Simulation summary

Q: What does G₀W₀@r²SCAN give for RbLi₂Sc₃O₆ (space group P3̄m1)?
A: The one-shot GW band gap is 5.96 eV.

Task: estimate the G₀W₀@r²SCAN result for Ba₄SnS₅ (space group R3̄m).
Answer: one-shot GW band gap 2.39 eV